Simulation summary

Formula; Symmetry; System; experiment; Functional; Bulk modulus [GPa]
Cu2 Fe1 Ge1 S4; I-4, no. 82; -; -; r2SCAN; 81
intermetallic HfNiRhSn; F-43m, no. 216; -; -; r2SCAN; 180
fluorite CaF2; -; -; bulk modulus 86.3 GPa (fluorite, 298 K, adiabatic, from single-crystal constants); HSE06; 83
ordered Fe3Si0.5Ge0.5; P-4m2, no. 115; superlattice, 2/2 stacking; -; LDA; 215
LaFe3(BO3)4; R32; -; -; r2SCAN+U; 174
Al2 Ga1 Hf3 Ni1 Pd2; Amm2, no. 38; -; -; r2SCAN; 157
ZrTi2Pd4As4 (zirconium titanium palladium arsenide); Pm, no. 6; -; -; r2SCAN; 136
ordered Sr4Sb0.5As2.5; I-4, no. 82; -; -; r2SCAN+rVV10; 40